Computed values

r2SCAN+rVV10 run on LaAgSe2 (space group P-421m) finished: calculated Eg^dir = 1.43 eV
HSE06+D3 run on MgZnTeSe (space group R3m) finished: calculated Eg^dir = 2.66 eV, theoretical density = 4.63 g/cm³, formation energy with respect to competing phases = 73 meV/atom
HSE06 run on Re2OF8 (space group C2/m) finished: calculated Eg^dir = 1.02 eV, calculated Eg (with SOC) = 0.97 eV, calculated SOC-corrected minimum direct gap = 0.97 eV
HSE06 run on Zn2GaO2N (space group Cmc21) finished: calculated Eg^dir = 2.64 eV, calculated Eg (with SOC) = 2.64 eV